DFT results

r2SCAN meta-GGA gives Na2LaHgF8 (space group P-1) an average net Bader charge per Na atom of 0.91 e, an average net Bader charge per La atom of 2.36 e, an average net Bader charge per Hg atom of 1.62 e and an average net Bader charge per F atom of -0.73 e.
r2SCAN meta-GGA predicts that SnP2O7 (tin(IV) pyrophosphate) (space group P-1) has an average net Bader charge per Sn atom of 2.79 e, an average net Bader charge per P atom of 3.92 e and an average net Bader charge per O atom of -1.52 e.
r2SCAN+rVV10 gives La4PtTeSe2 (space group P2/m) an average net Bader charge per La atom of 1.57 e, an average net Bader charge per Pt atom of -1.97 e, an average net Bader charge per Te atom of -1.39 e and an average net Bader charge per Se atom of -1.45 e.
r2SCAN+rVV10 predicts that PuLa3Cs4Te8 (space group R-3m) has an average net Bader charge per Cs atom of 0.76 e, an average net Bader charge per La atom of 1.76 e, an average net Bader charge per Pu atom of 1.64 e and an average net Bader charge per Te atom of -1.25 e.